Calculated properties

| Formula | Space group | Functional | Remark | Net moment per formula unit [μB] |
|---|---|---|---|---|
| InFeGaF6 | C2 | HISS | - | 4.00 |
| ScTi2 | Cmcm, No. 63 | r2SCAN meta-GGA | - | 0.00 |
| RbPtGa2 | R-3m, No. 166 | r2SCAN+rVV10 | - | 0.00 |
| Pt3CrO8 | P2/m, No. 10 | r2SCAN meta-GGA | - | 2.01 |
| YbBr2 | Pbcn | r2SCAN meta-GGA | - | 0.00 |
| Ca3Al2N4 | P2_12_12_1, No. 19 | r2SCAN meta-GGA | - | 0.00 |
| Li2ZrCl6 | P-31m, No. 162 | r2SCAN meta-GGA | - | 0.00 |
| tetragonal RbCrF3 perovskite | I4/mcm | r2SCAN+U | - | 0.00 |
| Ba3Au2 | R-3, No. 148 | r2SCAN meta-GGA | - | 0.16 |
| DyMgCo | Cmcm, No. 63 | r2SCAN meta-GGA | 4f moments left out | 0.00 |
| MnFe6Pt | Pmm2 | r2SCAN meta-GGA | another spin order may be lower | 20.58 |
| BaZnBiSb | I4/mmm, No. 139 | r2SCAN+rVV10 | - | 0.00 |
| LaReSi2 | Cmcm | DFT (PBEsol) | - | 0.00 |
| RbMnVO4 | R-3, No. 148 | r2SCAN meta-GGA | - | 0.00 |
| AgZn2GaS4 | I-42m, No. 121 | r2SCAN meta-GGA | - | 0.00 |
| K2MnNb6Cl18 | R-3, No. 148 | r2SCAN+U | the magnetic order is undecided | 5.00 |